Al1 Mo2 Na1 O8 [P-3m1, no. 164] by HSE06 hybrid DFT => calculated band gap 5.3 eV; vs observed: Al1 Mo2 Na1 O8 (monoclinic, C2/c): optical gap 4.5 eV (ceramic, diffuse reflectance)